Tm2CoNi2 (Cmce)
functional: GGA-PBE
cell volume V: 336.4 Å³
number of atoms in the cell: 20
volume per atom: 16.82 Å³

BaAu2Cu3 (No. 191)
functional: r²SCAN+SOC
volume of the conventional unit cell (Z = 1): 114.0 Å³

copper aluminate spinel
functional: MACE-MPA-0 (machine-learned potential)
conventional cell volume (56 atoms): 545.5 Å³

LiAl3B6O12(OH)4 (No. 160)
functional: r2SCAN meta-GGA
volume of the unit cell (hexagonal axes): 609.3 Å³
number of formula units Z: 3

NbCrC (No. 156)
functional: SevenNet-l3i5 (machine-learned potential)
unit cell volume (Z = 1): 36.85 Å³

CaRh2B2 (No. 70)
functional: GGA-PBEsol
unit cell volume: 565.8 Å³
number of formula units Z: 8
volume per atom: 14.15 Å³

NbSiP (No. 129)
functional: optB88-vdW
volume of the unit cell: 93.15 Å³
number of atoms in the cell: 6

Ca2LaAgS4 (No. 10)
functional: r2SCAN meta-GGA
cell volume: 188.8 Å³
number of atoms in the cell: 8
volume per atom: 23.60 Å³